Ni2O3 in R-3c by r2SCAN+U -> magnetic moment 2.0 μB/formula unit
PdPtCuGa in P4/nmm by PBEsol -> net magnetic moment per formula unit 0.00 μB
AgNiF4 in P2_1/c by HSE06 -> total spin moment 0.00 μB per formula unit
BaMg5In2 in Immm by r²SCAN -> magnetic moment per formula unit 0.00 μB